1. non-crystalline tin-germanium-tellurium-selenium (6 at.% Sn, 21 at.% Ge, 38 at.% Te and 35 at.% Se): r²SCAN+rVV10 (remark: a learned potential made the glass) mass density (ρ) 4.95 g/cc
2. La2MnIrN4 (I4/mmm, No. 139): r2SCAN calculated density 8.76 g/cc, energy relative to competing phases 62 meV per atom, atomization energy per atom 5.63 eV per atom, DOS at the Fermi level 0.34 per eV per atom
3. In2Si4O11 (P-1, No. 2): r²SCAN+D3(BJ) calculated density 3.458 g/cc, average distance from each atom to its closest neighbor 1.676 Å, lattice parameter a 5.356 Å, unit cell dimension b 5.362 Å, unit-cell parameter c 9.863 Å, average distance from the In site to its 5 nearest neighbors 2.059 Å
4. GeSi2O6 (C2, No. 5): r2SCAN calculated density 3.21 g/cc, energy relative to competing phases 29 meV per atom, atomization energy per atom 5.95 eV per atom
5. TaNb3V4O20 (Pm, No. 6): r2SCAN calculated density 3.54 g/cc
6. Ga8Sb7As (F-43m): r²SCAN+rVV10 calculated density 5.57 g/cc, energy relative to competing phases 14 meV per atom, atomization energy per atom 3.15 eV per atom, DOS at the Fermi level 0.00 per eV per atom
7. Tl2Se2S (Cmc21, No. 36): r²SCAN+rVV10 calculated density 7.03 g/cc, energy relative to competing phases 54 meV per atom, atomization energy per atom 2.88 eV per atom
8. Ca5ZnO6 (C2/m): r2SCAN calculated density 3.83 g/cc, energy relative to competing phases 58 meV per atom, atomization energy per atom 5.31 eV per atom
9. non-crystalline Al-doped HfO2 (16 cation % Al): r²SCAN+rVV10 (remark: a learned potential made the glass) mass density (ρ) 8.780 g/cc, modulus of elasticity 167.908 GPa, mean cationic coordination number ⟨CN⟩ 6.227, mean bond length ⟨d⟩ 2.075 Å, energy of formation ΔEf -3.665 eV per atom